DFT results

Ag2 Pd1 Sn4 in No. 12 by r2SCAN+SOC => unit cell volume (Z = 2) 313.8 Å³
zinc tin diphosphide in No. 43 by DFT-PBEsol => unit cell volume 713.5 Å³, number of atoms in the cell 32
ScFe4P2 in P42/mnm by DFT-PBEsol => unit cell volume 162.5 Å³, number of formula units Z 2
ZrAsS in P4/nmm by DFT-r2SCAN => unit cell volume (Z = 2) 110.5 Å³
Cd2ZnS2Te in I-4m2 by DFT-PBEsol => unit cell volume (Z = 2) 305.7 Å³, volume per atom 25.47 Å³
Au1 Nb1 O7 Se2 in No. 63 by PBE+D3(BJ) => unit cell volume (Z = 4) 624.6 Å³
LaAgSb2 in P4/nmm by DFT-PBEsol => unit cell volume 204.0 Å³, number of atoms in the cell 8
Ni1 Ti2 in No. 139 by MACE-MPA-0 (machine-learned potential) => unit cell volume (6 atoms) 88.75 Å³, volume per atom 14.79 Å³